{"compound": "tetragonal Ba2ZrTiN4", "space_group": "P4mm, #99", "method": "r2SCAN", "volume of the conventional unit cell [Å³]": 137.0, "number of formula units Z": 1, "volume per atom [Å³]": 17.13}
{"compound": "rhombohedral Cs3K2AuP2", "space_group": "R-3m, #166", "method": "PET-OMat-S (machine-learned potential)", "volume of the conventional unit cell (hexagonal axes) [Å³]": 863.3, "number of formula units Z": 3}